First-principles data

With r²SCAN+rVV10, we obtain for amorphous Ge25Ga12Se63 (remark: a learned potential made the glass) a harmonic specific heat at 500 K of 0.320 J g⁻¹ K⁻¹ and a harmonic specific heat at 600 K of 0.322 J g⁻¹ K⁻¹.
Calculations on B20C38H24N18 glass (3.118 g/cc) with r²SCAN+rVV10 (remark: a learned potential made the glass; the glass is under strong stress) yield a harmonic specific heat at 100 K of 0.0732 J g⁻¹ K⁻¹, a harmonic specific heat at 150 K of 0.196 J g⁻¹ K⁻¹, a harmonic specific heat at 200 K of 0.356 J g⁻¹ K⁻¹, a harmonic specific heat at 250 K of 0.536 J g⁻¹ K⁻¹, a harmonic specific heat at 300 K of 0.722 J g⁻¹ K⁻¹ and a harmonic specific heat at 400 K of 1.07 J g⁻¹ K⁻¹.
With r2SCAN meta-GGA, we obtain for N40W10Zr50 glass (remark: a learned potential made the glass; some cells are partly ordered) a harmonic specific heat at 500 K of 0.334 J g⁻¹ K⁻¹ and a harmonic specific heat at 600 K of 0.341 J g⁻¹ K⁻¹.
With r²SCAN+rVV10, we obtain for amorphous Y38Al34Hf28 oxynitride with 44% N (remark: a learned potential made the glass) a harmonic specific heat at 500 K of 0.456 J g⁻¹ K⁻¹ and a harmonic specific heat at 600 K of 0.472 J g⁻¹ K⁻¹.
Calculations on glassy Hf58Cu42 with r2SCAN meta-GGA (remark: a learned potential made the glass) yield a harmonic specific heat at 500 K of 0.189 J g⁻¹ K⁻¹ and a harmonic specific heat at 600 K of 0.190 J g⁻¹ K⁻¹.
With r²SCAN+rVV10, we obtain for amorphous Sn45Zn21Ga20Zr14 oxide (remark: a learned potential made the glass) a harmonic specific heat at 100 K of 0.177 J g⁻¹ K⁻¹, a harmonic specific heat at 150 K of 0.265 J g⁻¹ K⁻¹, a harmonic specific heat at 200 K of 0.334 J g⁻¹ K⁻¹, a harmonic specific heat at 250 K of 0.385 J g⁻¹ K⁻¹, a harmonic specific heat at 300 K of 0.422 J g⁻¹ K⁻¹ and a harmonic specific heat at 400 K of 0.470 J g⁻¹ K⁻¹.
With r²SCAN+rVV10, we obtain for amorphous Al74Hf26 oxide (remark: a learned potential made the glass) a harmonic specific heat at 100 K of 0.156 J g⁻¹ K⁻¹, a harmonic specific heat at 150 K of 0.259 J g⁻¹ K⁻¹, a harmonic specific heat at 200 K of 0.349 J g⁻¹ K⁻¹, a harmonic specific heat at 250 K of 0.422 J g⁻¹ K⁻¹, a harmonic specific heat at 300 K of 0.479 J g⁻¹ K⁻¹ and a harmonic specific heat at 400 K of 0.556 J g⁻¹ K⁻¹.
With r²SCAN+rVV10, we obtain for In2O3-SiO2 glass (molar ratio 73.9:26.1) (remark: a learned potential made the glass) a harmonic specific heat at 100 K of 0.172 J g⁻¹ K⁻¹, a harmonic specific heat at 150 K of 0.250 J g⁻¹ K⁻¹, a harmonic specific heat at 200 K of 0.309 J g⁻¹ K⁻¹, a harmonic specific heat at 250 K of 0.352 J g⁻¹ K⁻¹, a harmonic specific heat at 300 K of 0.384 J g⁻¹ K⁻¹ and a harmonic specific heat at 400 K of 0.426 J g⁻¹ K⁻¹.
Calculations on amorphous Zn80Sn12Hf8 oxide with r²SCAN+rVV10 (remark: a learned potential made the glass) yield a harmonic specific heat at 500 K of 0.500 J g⁻¹ K⁻¹ and a harmonic specific heat at 600 K of 0.514 J g⁻¹ K⁻¹.
With r²SCAN+rVV10, we obtain for amorphous Si63Ca37 oxynitride with 40% N (remark: a learned potential made the glass) a harmonic specific heat at 100 K of 0.257 J g⁻¹ K⁻¹, a harmonic specific heat at 150 K of 0.407 J g⁻¹ K⁻¹, a harmonic specific heat at 200 K of 0.531 J g⁻¹ K⁻¹, a harmonic specific heat at 250 K of 0.631 J g⁻¹ K⁻¹, a harmonic specific heat at 300 K of 0.712 J g⁻¹ K⁻¹ and a harmonic specific heat at 400 K of 0.830 J g⁻¹ K⁻¹.
Calculations on Sb56Te44 glass with r²SCAN+rVV10 (remark: a learned potential made the glass) yield a harmonic specific heat at 100 K of 0.170 J g⁻¹ K⁻¹, a harmonic specific heat at 150 K of 0.185 J g⁻¹ K⁻¹, a harmonic specific heat at 200 K of 0.192 J g⁻¹ K⁻¹, a harmonic specific heat at 250 K of 0.195 J g⁻¹ K⁻¹, a harmonic specific heat at 300 K of 0.197 J g⁻¹ K⁻¹ and a harmonic specific heat at 400 K of 0.198 J g⁻¹ K⁻¹.
With r²SCAN+rVV10, we obtain for La2O3–MgO glass (60 mol% La2O3, 40 mol% MgO) (remark: a learned potential made the glass) a harmonic specific heat at 100 K of 0.184 J g⁻¹ K⁻¹, a harmonic specific heat at 150 K of 0.263 J g⁻¹ K⁻¹, a harmonic specific heat at 200 K of 0.317 J g⁻¹ K⁻¹, a harmonic specific heat at 250 K of 0.352 J g⁻¹ K⁻¹, a harmonic specific heat at 300 K of 0.376 J g⁻¹ K⁻¹ and a harmonic specific heat at 400 K of 0.404 J g⁻¹ K⁻¹.